According to DFT-r2SCAN, the (11-20) surface plane of Sn5Ir6B2 in No. 189 (outermost layer Sn, subsurface 2 Sn and, on the other side, outermost layer Sn2B2, subsurface 4 Ir) has a surface energy averaged over both terminations of 1.21 J/m² and an isotropic part of the mean tensile surface stress of 0.9 N/m.
At the r²SCAN+U level, Ba5Cr3O12F in P63 shows a G-modulus of 26.7 GPa, a Young's modulus (Y) of 70.3 GPa, a ν of 0.32, a theoretical density of 4.75 g/cm3, a bulk modulus (K) of 64.1 GPa and a universal anisotropy of 0.05.
At the DFT-r2SCAN level, Sr2Mg3AlSn4 in P-4m2 shows a mean ε2 over 800–2500 nm (interband only, no Drude term) of 10.
At the DFT-r2SCAN level, the 193Ir Mössbauer spectrum of Sr2Ir2Zn in Immm shows an Ir Mössbauer isomer shift with respect to iridium metal of 1.50 mm/s.
According to DFT-r2SCAN, CaKSb in No. 129 has a formation enthalpy of -1.0 eV per atom.
According to DFT-HSE06, C8H12Cl2N4Zn in No. 2 has a theoretical minimum direct energy gap of 3.57 eV and a theoretical fundamental gap including spin–orbit effects of 3.54 eV.
At the DFT-r2SCAN level, AlGa2 in No. 12 shows a zz component of the Ga electric-field-gradient tensor in its principal axis system of -5.49 ×10²¹ V/m², an EFG asymmetry parameter η at the Ga site of 0.05, a magnitude of the Ga quadrupole coupling constant of 22.7 MHz, a maximum gallium nuclear quadrupole resonance (NQR) frequency of 11.4 MHz, a zz component of the Al electric-field-gradient tensor in its principal axis system of 0.26 ×10²¹ V/m² and an EFG asymmetry parameter η at the Al site of 0.47.
According to r²SCAN + spin-orbit coupling, hole-type charge carriers in In4Bi2S9 in No. 11 has a 900 K Seebeck coefficient when doped to 1e+18 carriers per cubic centimeter of 749 μV/K, a 900 K Seebeck coefficient when doped to 1e+19 carriers per cubic centimeter of 551 μV/K, a 900 K Seebeck coefficient when doped to 1e+20 carriers per cubic centimeter of 354 μV/K and a 900 K Seebeck coefficient when doped to 1e+21 carriers per cubic centimeter of 170 μV/K.